Simulation summary

WC run on Co-Pt-Ni compound Co2PtNi3 (space group P3m1), -1.2% (0001) biaxial strain finished: density of states within about 0.2 eV of the Fermi energy = 1.200 states/eV per atom, spin polarization P close to the Fermi level = -71.49 %, largest on-site spin moment = 1.781 μ_B, E(ε) − E(0) = 5.593 meV atom⁻¹, mean in-plane normal stress in the tension-positive convention = -6.362 GPa
vdW-DF-cx run on Sr-Cd-Sn compound SrCdSn (space group P6_3mc) finished: density of states within about 0.2 eV of the Fermi energy = 0.108 states/eV per atom
LDA+SOC run on gray As (space group R-3m), 0.5 GPa finished: density of states within about 0.2 eV of the Fermi energy = 0.095 states/eV per atom
DFT-PBEsol run on YIr3B2 (space group P6/mmm) finished: density of states within about 0.2 eV of the Fermi energy = 0.331 states/eV per atom
r2SCAN+rVV10 run on LaRhNiSnAs (space group P4/nmm), (101)-oriented surface, 11.9 Å thick film finished: density of states within about 0.2 eV of the Fermi energy = 0.625 states/eV per atom
DFT-PBEsol run on SnSi3 (tin silicide) (space group P-6m2) finished: density of states within about 0.2 eV of the Fermi energy = 0.120 states/eV per atom
DFT (r2SCAN) run on Mn-Ir-Al compound MnIr2Al (space group Fm-3m), at the lattice parameters of MnCo2Al finished: density of states within about 0.2 eV of the Fermi energy = 0.462 states/eV per atom, ⟨v_F⟩ = 3.138 10⁵ m/s, spin polarization P close to the Fermi level = 98.86 %, largest on-site spin moment = 3.370 μ_B
DFT (r2SCAN) run on MnFeB2 (manganese iron boride) (space group Amm2) finished: density of states within about 0.2 eV of the Fermi energy = 0.354 states/eV per atom, ⟨v_F⟩ = 4.354 10⁵ m/s, spin polarization P close to the Fermi level = -17.86 %, largest on-site spin moment = 2.563 μ_B
DFT-PBEsol run on Ni-Fe-Co compound Ni2Fe3Co2 (space group Imm2) finished: density of states within about 0.2 eV of the Fermi energy = 0.828 states/eV per atom, spin polarization P close to the Fermi level = -55.18 %, largest on-site spin moment = 2.603 μ_B
vdW-DF-cx run on La2PdSb2 (lanthanum palladium antimonide) (space group P6_3/mmc), 1.5 GPa finished: density of states within about 0.2 eV of the Fermi energy = 0.195 states/eV per atom
LDA+U run on SrGdO4 (strontium gadolinium oxide) (space group Cm), at the lattice parameters of SrLaO4 (remark: doubtful: the cells may be in different spin or electronic states, so their differences needn't come from the stated change) finished: density of states within about 0.2 eV of the Fermi energy = 0.504 states/eV per atom
r2SCAN+rVV10 run on LaNiSi2 (lanthanum nickel silicide) (space group R3m), at the lattice parameters of SrNiSi2 finished: density of states within about 0.2 eV of the Fermi energy = 0.479 states/eV per atom, ⟨v_F⟩ = 4.088 10⁵ m/s
TASK run on Mn-Cu-Zn compound MnCuZn6 (space group P4/mmm) finished: density of states within about 0.2 eV of the Fermi energy = 0.235 states/eV per atom, spin polarization P close to the Fermi level = -21.34 %, largest on-site spin moment = 3.921 μ_B
DFT (r2SCAN) run on Sr-Mn-Pb compound SrMnPb (space group P4/nmm) (remark: not the ground state) finished: density of states within about 0.2 eV of the Fermi energy = 0.547 states/eV per atom, spin polarization P close to the Fermi level = -49.96 %, largest on-site spin moment = 4.085 μ_B
hybrid DFT (HSE06) run on Zr6WPt (space group I4/mmm) finished: density of states within about 0.2 eV of the Fermi energy = 0.791 states/eV per atom
DFT-PBEsol run on Hf-Ti-Au compound HfTiAu2 (space group C2/m) (remark: doubtful: it relaxed to a cell whose proportions differ from the given one's by over 8%) finished: density of states within about 0.2 eV of the Fermi energy = 0.800 states/eV per atom, spin polarization P close to the Fermi level = 16.45 %, largest on-site spin moment = 0.767 μ_B